formula	symmetry	case	functional	remark	result
Cu4HfIr	F-43m, #216	-	SCAN	-	average DOS within approximately ±0.2 eV of the Fermi level 0.729 states/eV per atom
Ag2Cl6IrNa	R-3, #148	193Ir Mössbauer spectrum	r2SCAN meta-GGA	-	isomer shift at Ir nuclei with respect to a metallic Ir absorber -2.00 mm/s
C2CrFeLa	I-4m2, #119	-	r2SCAN meta-GGA	-	shortest Cr–C bond length 1.99 angstrom; shortest Fe–C bond length 1.99 angstrom; shortest La–C bond length 2.99 angstrom
GaSb3Se6	Cmc21, #36	-	r2SCAN+rVV10	-	electron effective mass along the a axis 0.46 m₀; effective mass of electrons along the crystallographic b axis 1.2 m₀; effective mass of electrons along the crystallographic c axis 1.6 m₀
CdMg3O4	P-4m2, #115	-	AM05	-	lowest zone-center optical phonon frequency (negative if imaginary) 87.52 cm-1
SrVO2(SeO3)F	Pbca	O vacancy, site 8c at 0.13 0.61 0.39	r2SCAN with HSE06 band edges	further charges may be stable	transition level ε(2+/1+) measured from the VBM 2.11 eV; transition level ε(2+/1+) measured down from the CBM 2.38 eV; transition level ε(1+/0) measured from the VBM 2.44 eV; transition level ε(1+/0) measured down from the CBM 2.05 eV
BaF4Fe(100)	Cmc21, #36	BaF4Fe-terminated, with BaF4Fe beneath	r2SCAN+U	-	surface energy σ 0.57 J m-2
Pb (111)/Si-terminated Mo3Si (110) (A15 type)	-	-	r2SCAN+rVV10	-	ideal work of separation (W_sep) 1.29 J m-2; work of adhesion (lesser of the work of separation and twice the metal surface energy) 0.93 J m-2; angle of contact 0 deg; film–substrate separation 2.29 angstrom
Li3PaGe2Se6	C2/m	-	r2SCAN meta-GGA	-	calculated direct band gap 1.13 eV; calculated energy gap including spin-orbit interaction 0.93 eV
CCa2O4	Pnma, #62	-	HSE06 hybrid DFT	-	calculated minimum direct band gap 5.643 eV
FeNi2Ti	P4/mmm, #123	-	r2SCAN meta-GGA	-	11 component of the elastic stiffness tensor in Voigt notation 249 GPa; 12 component of the elastic stiffness tensor in Voigt notation 160 GPa; 13 component of the elastic stiffness tensor in Voigt notation 138 GPa; 33 component of the elastic stiffness tensor in Voigt notation 305 GPa; 44 component of the elastic stiffness tensor in Voigt notation 130 GPa; 66 component of the elastic stiffness tensor in Voigt notation 149 GPa
thiospinel CuFeRh4S8	-	-	r2SCAN meta-GGA	-	elastic shear modulus 48.9 GPa; Young's modulus (Y) 128 GPa; Poisson's ratio (μ) 0.31; mass density 5.47 g cm⁻³; hydrostatic bulk modulus 115 GPa; universal anisotropy 0.00
Fe2Co3Ga	P-3m1	-	r2SCAN meta-GGA	-	largest atomic magnetic moment 3.04 Bohr magnetons; Js 1.70 T; modulus of the electron spin polarization P(EF) 68 %; lowest energy among non-FM spin configurations, referenced to FM 108 meV per magnetic atom
triclinic CaO5Si2	-	N replacing O (N_O), most favourable growth environment for this defect, position 2i, (x, y, z) = (0.48, 0.28, 0.12)	r2SCAN with HSE06 band edges	-	energy of defect formation with the Fermi level at the gap centre 1.10 eV
F6PtRbTl	P312, #149	-	HSE06 hybrid DFT	-	calculated band gap 4.13 eV
HgSe2Zn	Pmn21, #31	-	r2SCAN+rVV10	-	mh* along a 0.20 m₀; c-axis hole effective mass 0.93 m₀; effective hole mass parallel to b 13 m₀
rutile TaO2	P42/mnm	-	DFT (PBEsol)	-	average DOS within approximately ±0.2 eV of the Fermi level 0.400 states/eV per atom
O as an interstitial at the interface of NiSi2(111) on Si(111), type A	-	1.95×10¹⁴ per cm²	r2SCAN meta-GGA	an idealized interface; this method failed its lab check	Schottky barrier height for electrons 0.60 eV; p-type SBH 0.18 eV
amorphous Hf52Sc48 oxynitride with 29% N	-	-	r2SCAN+rVV10	a learned potential made the glass	ρ 7.168 g cm⁻³; Young's modulus (Y) 147 GPa; mean coordination of the cations 5.82; mean nearest-neighbour bond distance 2.122 angstrom; formation energy per atom -3.15 eV/atom
orthorhombic AgCl2Cs	-	hole-type charge carriers	HSE06 + spin-orbit coupling	-	thermopower at 600 K for a doping level of 1e+18 cm⁻³ 732 uV/K; thermopower at 600 K for a doping level of 1e+19 cm⁻³ 534 uV/K; thermopower at 600 K for a doping level of 1e+20 cm⁻³ 335 uV/K; thermopower at 600 K for a doping level of 1e+21 cm⁻³ 140 uV/K
CaGaO6SbSr	I-4, #82	-	mBEEF	-	conduction-band effective mass 0.32 m₀
Mg2S3Zn	Cc, #9	Zn-on-S antisite defect (Zn_S), 4a site at (0.38, 0.08, 0.13)	r2SCAN with HSE06 band edges	further charges may be stable	zero-phonon line energy E_ZPL for capture of a hole by the defect with charge +1 2.14 eV; relaxation energy E_rel (hole capture, initial charge +1) 0.84 eV; average phonon energy for hole capture in charge state +1 25 meV; classical nonradiative hole-trapping barrier (defect charge +1 before capture) 0.50 eV; PL peak position for radiative hole capture by the +1 charge state 1.30 eV; PL band width W(300 K) for hole capture by the +1 state 0.51 eV
Hf4GaC2Bi	P-6m2	-	r2SCAN meta-GGA	-	electric field gradient Vzz at Ga -17.7 ×10²¹ V/m²; EFG asymmetry parameter η at the Ga site 0.00; size of the Ga NMR quadrupolar coupling CQ 73.2 MHz; highest pure quadrupole resonance frequency of gallium 36.6 MHz; electric field gradient Vzz at C 0.18 ×10²¹ V/m²; EFG asymmetry parameter η at the C site 0.00
Ba3In8Pd3	Immm, #71	-	r2SCAN meta-GGA	-	ρλ product along the least favorable axis 52.0 ×10⁻¹⁶ Ω m²